Computed values

When nitrogen at the oxygen position (N_O) (4-fold site) in C2NaO2 in P2_1/c, no. 14 (12.5% N doping) is calculated with DFT (r2SCAN), the M_tot per cell is 1 μ_B and the largest on-site spin moment is 0.300 μ_B.
We ran r2SCAN+U on Na2Mn(AsO4)(CO3) in P21/m and found that its CBM effective mass is 1.80 mₑ.
When C5H11Cl2N3 in P2_1, no. 4 is calculated with hybrid DFT (HSE06), the calculated direct band gap is 5.72 eV and the calculated energy gap including spin-orbit interaction is 5.70 eV.
We ran DFT (r2SCAN) on ordered Ba0.5Sr0.5GaGe in P6_3/mmc, no. 194 and found that its stiffness coefficient c11 is 105 GPa, its stiffness coefficient c12 is 23.1 GPa, its stiffness coefficient c13 is 28.8 GPa, its stiffness coefficient c33 is 67.0 GPa and its stiffness coefficient c44 is 41.0 GPa.
We ran DFT (r2SCAN) on intermetallic Sc3AgGa2 in P4/mmm, no. 123 and found that its average Bader volume per Sc atom is 12.2 Å3, its average Bader volume per Ag atom is 26.5 Å3 and its average Bader volume per Ga atom is 25.8 Å3.
When the yttrium iridium oxide Y3IrO7 in Cmcm, no. 63 is calculated with DFT (r2SCAN) (remark: has imaginary modes), the wavenumber of the most imaginary phonon mode is -76 cm⁻¹ and the phonon cutoff frequency is 745 cm⁻¹.
We ran DFT (r2SCAN) on ordered LiMg0.5Cd0.5P in P-4m2, no. 115 and found that its total magnetic moment per atom is 0.0 μ_B/atom.
When the vacancy–fluorine complex (V_Si–F_O) in zircon-type O4SiZr is calculated with DFT (r2SCAN) (remark: F_O–v_Si(+1) can rearrange into a lower defect; the host may rearrange around F_O–v_Si(+1); F_O–v_Si can rearrange into a lower defect; v_Si(0) can rearrange into a lower defect; the host may rearrange around v_Si(0); v_Si can rearrange into a lower defect), the E_bind for F_O⁺ + V_Si⁰ → (F_O-V_Si)⁺ (positive if bound) is 2.01 eV.
We ran DFT-PBEsol on the lead tin selenide Pb5SnSe6 in P-3m1, no. 164 (+3% biaxial strain parallel to (11-20), zero out-of-plane strain) (remark: doubtful: two programs disagree under PBEsol) and found that its strain energy is 18.03 meV/atom.
When CaCdHN in P6_3mc, no. 186 is calculated with DFT-PBEsol, the lowest optical-branch frequency at the BZ center (negative for an imaginary mode) is 48.00 cm⁻¹, the average electronic part of the relative permittivity is 6.706 and the isotropically averaged refractive index n(λ → ∞) is 2.590.
When Zr47Cu31Al13Ni9 glass is calculated with DFT (r2SCAN) (remark: a learned potential made the glass), the mass density is 6.79 g/cc.
When Hf2TiO6 in Pbcn is calculated with DFT (r2SCAN), the ΔE_f is -3.6 eV per atom.